{"formula": "Mn₃PSe₈", "sg": "#166", "xc": "r2SCAN+rVV10", "slope of ln(magnetic moment) vs. ln(volume)": 0.36, "modulus of hydrostatic compression [GPa]": 28.8}
{"formula": "Sc2InAl3N6", "sg": "P-3m1", "case": "+0.8% biaxial strain in the (0001) plane", "xc": "SCAN0", "calculated lowest direct bandgap [eV]": 4.339, "strain energy E_s [meV per atom]": 2.222, "mean biaxial stress (tension positive) [GPa]": 4.803}
{"formula": "IrY₂O₆", "sg": "#14", "case": "calculated at 300 K", "xc": "DFT (r2SCAN)", "median mean free path of heat carriers [nm]": 35, "v_median of heat-carrying phonons [km s⁻¹]": 2.5, "median relaxation time τ of the heat carriers [ps]": 11}
{"formula": "GaAlI4", "sg": "I41/a", "xc": "hybrid DFT (HSE06)", "volume per atom [Å^3/atom]": 53.0}
{"formula": "PtBi₂/Si(110) stack", "xc": "DFT (r2SCAN)", "interface energy E_int [J m⁻²]": 0.59}
{"formula": "CuPO₃F·2H₂O", "sg": "#14", "xc": "r2SCAN+rVV10", "net spin moment [μB/atom]": 0.00}
{"formula": "F-43m InAs(110) on R-3c Ba3W2O9(01-12)", "xc": "r2SCAN+rVV10 with HSE06 band edges", "band offset VBM(InAs) − VBM(Ba₃W₂O₉) [eV]": 3.32, "band offset CBM(InAs) − CBM(Ba₃W₂O₉) [eV]": -1.31}
{"formula": "Zn₂RuMn", "sg": "#123", "xc": "DFT (r2SCAN)", "net spin moment [μB/atom]": 1.13}
{"formula": "Zr4GaC2S", "sg": "P-6m2", "xc": "DFT (r2SCAN)", "unscreened Drude plasma energy [eV]": 3.22, "minimum unscreened ħω_p over polarizations [eV]": 2.08, "first (lowest) plasmon energy [eV]": 19.04, "total solar absorptance of an opaque surface [%]": 49, "visible light transmittance of a 10 nm film [%]": 32, "width of the photon-energy range with hyperbolic dispersion [eV]": 0.00}
{"formula": "Cd₂UCs₂As₄", "sg": "#12", "xc": "r2SCAN+rVV10", "net spin moment [μB/atom]": 0.00}
{"formula": "PtIrBa₆", "sg": "#148", "xc": "DFT (r2SCAN)", "calculated E_g [eV]": 0.00}
{"formula": "RuFeVSi", "sg": "#216", "xc": "DFT (r2SCAN)", "remark": "metallic, and in good metals electrons carry most of the heat", "bulk/shear modulus ratio": 2.57, "v_l [km s⁻¹]": 6.53, "sound velocity v_T (shear mode) [km s⁻¹]": 3.31, "average acoustic velocity [km s⁻¹]": 3.71, "Debye temperature θ_D [K]": 480, "minimum lattice thermal conductivity [W/(m·K)]": 1.4}